First-principles data

Calculations on Mg4Rh2Ag (#166) with r2SCAN meta-GGA yield a plasma frequency of 4.88 eV, an rms Fermi velocity ⟨v_F²⟩^(1/2) of 6.94 ×10⁵ m/s, a resistivity–mean free path product (ρλ) of 15.5 ×10⁻¹⁶ Ω m², a lowest free-carrier plasma energy of 4.50 eV, a largest principal value of ωp of 5.07 eV and a resistivity scaling figure of merit ρλ for the best axis of 14.4 ×10⁻¹⁶ Ω m².

Calculations on YGeF7 (#4) with r2SCAN meta-GGA yield an average on-site force constant of Y of 256 N/m, an average on-site force constant of Ge of 600 N/m and an average on-site force constant of F of 153 N/m.

Calculations on Rb2MnCl4F2 (I4/mmm) with r2SCAN+U+rVV10 yield an in-plane (ab) electron effective mass of 3.2 m_e.

With r2SCAN+rVV10, we obtain for Bi2MnSnS6 (#12) a calculated direct band gap of 1.18 eV.

With r2SCAN meta-GGA, we obtain for Nb5Se4(110) (#87) (outermost layer Se, subsurface Nb) a work function φ of 3.73 eV.

With r2SCAN meta-GGA, we obtain for Li2Sc(HPO4)(PO4) (#4) an EFG Vzz (Sc) of -1.97 ×10²¹ V/m², a quadrupole asymmetry parameter for scandium of 0.97, an unsigned quadrupole coupling constant (QCC) of Sc of 10.5 MHz, a highest zero-field quadrupole resonance frequency of the Sc nuclei of 2.02 MHz, an EFG Vzz (H) of 1.72 ×10²¹ V/m² and a quadrupole asymmetry parameter for hydrogen of 0.17.

Calculations on CaPdAl9 (#194) with r2SCAN meta-GGA yield an ε2^inter(3 eV) of 17 and an ε2^inter(5 eV) of 3.4.

Calculations on ordered CaIn0.8Ga0.2 (#123) with r2SCAN meta-GGA yield a reflectance at 450 nm of 57 %, a reflectance at 550 nm of 59 %, a reflectance at 633 nm of 70 % and a reflectance at 650 nm of 70 %.

Calculations on rock salt RaS with r2SCAN+rVV10 shifted to the HSE06 gap yield a static index of refraction (electronic only) of 2.08, an electronic part of the relative permittivity (εel) of 4.33, a 589 nm refractive index of 2.17, a reciprocal dispersive power of 16, a lowest photon energy with direct absorption coefficient α_dir ≥ 1 μm⁻¹ of 3.31 eV and a calculated offset of the absorption onset above the band gap of 0.00 eV.

Calculations on LaRh2GeBi (P4/nmm) with r2SCAN meta-GGA yield an elastic tensor component C11 of 177 GPa, an elastic tensor component C12 of 74.7 GPa, an elastic tensor component C13 of 99.0 GPa, an elastic tensor component C33 of 166 GPa, an elastic tensor component C44 of 44.2 GPa and an elastic tensor component C66 of 20.6 GPa.

Calculations on K2PbPuCl8 (#10) with r2SCAN+U yield a magnetisation μ0M of 0.11 T.

With r2SCAN+U, we obtain for BaLa2TiO5 (#71) a heat of formation of -3.34 eV/atom.